W2BiKO8 (C2/c) was studied in r²SCAN, where its V_zz at the K nucleus equals -0.41 ×10²¹ V/m², its K quadrupolar asymmetry parameter η_Q equals 0.46, its K quadrupolar coupling constant C_Q (absolute value) equals 0.597 MHz, its K NQR frequency ν_NQR (highest line) equals 0.309 MHz, its V_zz at the Bi nucleus equals 14.4 ×10²¹ V/m² and its Bi quadrupolar asymmetry parameter η_Q equals 0.11.
CaEu2Ag3Pb3 (P-6m2) was studied in r²SCAN, where its V_zz at the Ca nucleus equals -0.07 ×10²¹ V/m², its Ca quadrupolar asymmetry parameter η_Q equals 0.13, its Ca quadrupolar coupling constant C_Q (absolute value) equals 0.064 MHz, its Ca NQR frequency ν_NQR (highest line) equals 0.014 MHz, its V_zz at the Eu nucleus equals 1.13 ×10²¹ V/m² and its Eu quadrupolar asymmetry parameter η_Q equals 0.01.
Within r2SCAN+rVV10, CuFrO (Cmcm) is found to have a V_zz at the O nucleus of -6.29 ×10²¹ V/m², an O quadrupolar asymmetry parameter η_Q of 0.26, an O quadrupolar coupling constant C_Q (absolute value) of 3.89 MHz and an O NQR frequency ν_NQR (highest line) of 1.15 MHz.
Within r²SCAN, Al4Zn2La3 (C2/m) is found to have a V_zz at the Zn nucleus of 5.55 ×10²¹ V/m², a Zn quadrupolar asymmetry parameter η_Q of 0.13, a Zn quadrupolar coupling constant C_Q (absolute value) of 16.4 MHz and a Zn NQR frequency ν_NQR (highest line) of 4.90 MHz.
Within r²SCAN, Ru4HoB4 (I41/acd) is found to have a V_zz at the Ru nucleus of -5.68 ×10²¹ V/m², a Ru quadrupolar asymmetry parameter η_Q of 0.87, a Ru quadrupolar coupling constant C_Q (absolute value) of 63.2 MHz, a Ru NQR frequency ν_NQR (highest line) of 17.1 MHz, a V_zz at the B nucleus of 0.43 ×10²¹ V/m² and a B quadrupolar asymmetry parameter η_Q of 0.81.
Bi4Sc3Ca2 (P21/c) was studied in r2SCAN+rVV10, where its V_zz at the Ca nucleus equals -1.78 ×10²¹ V/m², its Ca quadrupolar asymmetry parameter η_Q equals 0.75, its Ca quadrupolar coupling constant C_Q (absolute value) equals 1.75 MHz and its Ca NQR frequency ν_NQR (highest line) equals 0.353 MHz.
BiLaO2S (P21/m) was studied in r²SCAN, where its V_zz at the La nucleus equals 4.76 ×10²¹ V/m², its La quadrupolar asymmetry parameter η_Q equals 0.52, its La quadrupolar coupling constant C_Q (absolute value) equals 23.7 MHz, its La NQR frequency ν_NQR (highest line) equals 4.94 MHz, its V_zz at the Bi nucleus equals -24.8 ×10²¹ V/m² and its Bi quadrupolar asymmetry parameter η_Q equals 0.86.
Within r²SCAN, Mg2SrRb3F9 (P-3m1) is found to have a V_zz at the Sr nucleus of -3.96 ×10²¹ V/m², a Sr quadrupolar asymmetry parameter η_Q of 0.00, a Sr quadrupolar coupling constant C_Q (absolute value) of 29.2 MHz, a Sr NQR frequency ν_NQR (highest line) of 4.86 MHz, a V_zz at the Mg nucleus of 0.135 ×10²¹ V/m² and a Mg quadrupolar asymmetry parameter η_Q of 0.00.
Ni2EuGe2 (I4/mmm) was studied in r²SCAN, where its V_zz at the Eu nucleus equals -3.22 ×10²¹ V/m², its Eu quadrupolar asymmetry parameter η_Q equals 0.04, its Eu quadrupolar coupling constant C_Q (absolute value) equals 70.3 MHz, its Eu NQR frequency ν_NQR (highest line) equals 21.1 MHz, its V_zz at the Ni nucleus equals 0.05 ×10²¹ V/m² and its Ni quadrupolar asymmetry parameter η_Q equals 0.23.
Within r2SCAN+rVV10, InMnYSe3 (Cmcm) is found to have a V_zz at the Y nucleus of 3.65 ×10²¹ V/m², an Y quadrupolar asymmetry parameter η_Q of 0.28, a V_zz at the Mn nucleus of -3.59 ×10²¹ V/m², a Mn quadrupolar asymmetry parameter η_Q of 0.11, a Mn quadrupolar coupling constant C_Q (absolute value) of 28.7 MHz and a Mn NQR frequency ν_NQR (highest line) of 8.58 MHz.
Within r2SCAN+rVV10, PbSr2Cl6 (P42/mnm) is found to have a V_zz at the Sr nucleus of 2.60 ×10²¹ V/m², a Sr quadrupolar asymmetry parameter η_Q of 0.66, a Sr quadrupolar coupling constant C_Q (absolute value) of 19.1 MHz, a Sr NQR frequency ν_NQR (highest line) of 3.08 MHz, a V_zz at the Pb nucleus of 5.76 ×10²¹ V/m² and a Pb quadrupolar asymmetry parameter η_Q of 0.64.
Within r2SCAN+rVV10, UEr3Cs3S8 (R-3m) is found to have a V_zz at the Cs nucleus of -15.6 ×10²¹ V/m², a Cs quadrupolar asymmetry parameter η_Q of 0.51, a Cs quadrupolar coupling constant C_Q (absolute value) of 1.29 MHz and a Cs NQR frequency ν_NQR (highest line) of 0.270 MHz.
Within r²SCAN, NiHf6Sb2 (P-62m) is found to have a V_zz at the Ni nucleus of 5.36 ×10²¹ V/m², a Ni quadrupolar asymmetry parameter η_Q of 0.00, a Ni quadrupolar coupling constant C_Q (absolute value) of 21.0 MHz, a Ni NQR frequency ν_NQR (highest line) of 10.5 MHz, a V_zz at the Sb nucleus of -1.20 ×10²¹ V/m² and a Sb quadrupolar asymmetry parameter η_Q of 0.00.
Within r2SCAN+rVV10, CdSrRbCl5 (C2/c) is found to have a V_zz at the Rb nucleus of 4.37 ×10²¹ V/m², a Rb quadrupolar asymmetry parameter η_Q of 0.10, a Rb quadrupolar coupling constant C_Q (absolute value) of 14.1 MHz, a Rb NQR frequency ν_NQR (highest line) of 7.06 MHz, a V_zz at the Sr nucleus of -6.19 ×10²¹ V/m² and a Sr quadrupolar asymmetry parameter η_Q of 0.01.
Within r²SCAN, Ga2CoFe (P4/mmm) is found to have a V_zz at the Fe nucleus of 1.02 ×10²¹ V/m², a Fe quadrupolar asymmetry parameter η_Q of 0.00, a V_zz at the Co nucleus of -1.96 ×10²¹ V/m², a Co quadrupolar asymmetry parameter η_Q of 0.00, a Co quadrupolar coupling constant C_Q (absolute value) of 20.0 MHz and a Co NQR frequency ν_NQR (highest line) of 4.28 MHz.
TlCsGeBr2Cl2 (I4mm) was studied in r2SCAN+rVV10, where its V_zz at the Ge nucleus equals -2.45 ×10²¹ V/m², its Ge quadrupolar asymmetry parameter η_Q equals 0.00, its Ge quadrupolar coupling constant C_Q (absolute value) equals 11.6 MHz, its Ge NQR frequency ν_NQR (highest line) equals 1.94 MHz, its V_zz at the Cl nucleus equals 12.5 ×10²¹ V/m² and its Cl quadrupolar asymmetry parameter η_Q equals 0.09.
Within r²SCAN, Sn3WV12 (Pmmm) is found to have a V_zz at the W nucleus of -5.86 ×10²¹ V/m² and a W quadrupolar asymmetry parameter η_Q of 0.39.
Sn2Sc2Y2C (I4/mmm) was studied in r²SCAN, where its V_zz at the Y nucleus equals -7.47 ×10²¹ V/m², its Y quadrupolar asymmetry parameter η_Q equals 0.00, its V_zz at the Sc nucleus equals -10.3 ×10²¹ V/m², its Sc quadrupolar asymmetry parameter η_Q equals 0.04, its Sc quadrupolar coupling constant C_Q (absolute value) equals 54.7 MHz and its Sc NQR frequency ν_NQR (highest line) equals 11.7 MHz.
Sr2As2O7 (C2/m) was studied in r²SCAN, where its V_zz at the Sr nucleus equals 5.26 ×10²¹ V/m², its Sr quadrupolar asymmetry parameter η_Q equals 0.34, its Sr quadrupolar coupling constant C_Q (absolute value) equals 38.8 MHz, its Sr NQR frequency ν_NQR (highest line) equals 6.40 MHz, its V_zz at the As nucleus equals 16.2 ×10²¹ V/m² and its As quadrupolar asymmetry parameter η_Q equals 0.06.
Ga6Ni10B (P-31m) was studied in r²SCAN, where its V_zz at the Ga nucleus equals -6.10 ×10²¹ V/m², its Ga quadrupolar asymmetry parameter η_Q equals 0.93, its Ga quadrupolar coupling constant C_Q (absolute value) equals 25.2 MHz, its Ga NQR frequency ν_NQR (highest line) equals 14.3 MHz, its V_zz at the B nucleus equals -0.54 ×10²¹ V/m² and its B quadrupolar asymmetry parameter η_Q equals 0.00.
SnCuNi14 (Amm2) was studied in r²SCAN, where its V_zz at the Cu nucleus equals 3.57 ×10²¹ V/m², its Cu quadrupolar asymmetry parameter η_Q equals 0.57, its Cu quadrupolar coupling constant C_Q (absolute value) equals 19.0 MHz, its Cu NQR frequency ν_NQR (highest line) equals 10.0 MHz, its V_zz at the Sn nucleus equals -4.48 ×10²¹ V/m² and its Sn quadrupolar asymmetry parameter η_Q equals 0.01.
Within r2SCAN+rVV10, Na2CO3·10H2O (Cc) is found to have a V_zz at the C nucleus of 3.05 ×10²¹ V/m² and a C quadrupolar asymmetry parameter η_Q of 0.10.
Sc8CP3Se4 (R-3m) was studied in r²SCAN, where its V_zz at the C nucleus equals 0.09 ×10²¹ V/m², its C quadrupolar asymmetry parameter η_Q equals 0.00, its V_zz at the P nucleus equals -0.26 ×10²¹ V/m² and its P quadrupolar asymmetry parameter η_Q equals 0.30.
Within r2SCAN+rVV10, C5H9Br4FeN2 (P21) is found to have a V_zz at the Fe nucleus of 0.91 ×10²¹ V/m² and a Fe quadrupolar asymmetry parameter η_Q of 0.09.
TcNa3O5 (P3121) was studied in r²SCAN, where its V_zz at the Tc nucleus equals -16.6 ×10²¹ V/m², its Tc quadrupolar asymmetry parameter η_Q equals 0.75, its Tc quadrupolar coupling constant C_Q (absolute value) equals 51.7 MHz and its Tc NQR frequency ν_NQR (highest line) equals 8.22 MHz.
Ga2Cu2PtPdTi2 (P-4m2) was studied in r²SCAN, where its V_zz at the Ti nucleus equals -0.90 ×10²¹ V/m², its Ti quadrupolar asymmetry parameter η_Q equals 0.95, its Ti quadrupolar coupling constant C_Q (absolute value) equals 5.40 MHz, its Ti NQR frequency ν_NQR (highest line) equals 1.04 MHz, its V_zz at the Pd nucleus equals 0.23 ×10²¹ V/m² and its Pd quadrupolar asymmetry parameter η_Q equals 0.00.
FeCuIBr3 (P1) was studied in r2SCAN+U+rVV10, where its V_zz at the I nucleus equals 30.2 ×10²¹ V/m², its I quadrupolar asymmetry parameter η_Q equals 0.97, its I quadrupolar coupling constant C_Q (absolute value) equals 503 MHz and its I NQR frequency ν_NQR (highest line) equals 134 MHz.
Within r²SCAN, LaMnIrGe2 (I-4m2) is found to have a V_zz at the La nucleus of -4.13 ×10²¹ V/m², a La quadrupolar asymmetry parameter η_Q of 0.40, a La quadrupolar coupling constant C_Q (absolute value) of 20.6 MHz, a La NQR frequency ν_NQR (highest line) of 4.34 MHz and a V_zz at the Mn nucleus of 0.62 ×10²¹ V/m².
Cd2PbCs3Br9 (P-3m1) was studied in r2SCAN+rVV10, where its V_zz at the Pb nucleus equals -0.05 ×10²¹ V/m², its Pb quadrupolar asymmetry parameter η_Q equals 0.00, its V_zz at the Cd nucleus equals 0.27 ×10²¹ V/m² and its Cd quadrupolar asymmetry parameter η_Q equals 0.00.
Within r²SCAN, Al3InPd4 (R3) is found to have a V_zz at the In nucleus of -7.50 ×10²¹ V/m², an In quadrupolar asymmetry parameter η_Q of 0.00, an In quadrupolar coupling constant C_Q (absolute value) of 140 MHz, an In NQR frequency ν_NQR (highest line) of 23.3 MHz, a V_zz at the Al nucleus of -1.99 ×10²¹ V/m² and an Al quadrupolar asymmetry parameter η_Q of 0.26.
WCs2OF5 (I4mm) was studied in r2SCAN+U, where its V_zz at the Cs nucleus equals 0.85 ×10²¹ V/m², its Cs quadrupolar asymmetry parameter η_Q equals 0.08, its Cs quadrupolar coupling constant C_Q (absolute value) equals 0.071 MHz, its Cs NQR frequency ν_NQR (highest line) equals 0.015 MHz, its V_zz at the W nucleus equals -9.89 ×10²¹ V/m² and its W quadrupolar asymmetry parameter η_Q equals 0.00.
Cs5AsP4Se12 (P42/m) was studied in r2SCAN+rVV10, where its V_zz at the As nucleus equals -2.60 ×10²¹ V/m², its As quadrupolar asymmetry parameter η_Q equals 0.71, its As quadrupolar coupling constant C_Q (absolute value) equals 19.6 MHz and its As NQR frequency ν_NQR (highest line) equals 10.6 MHz.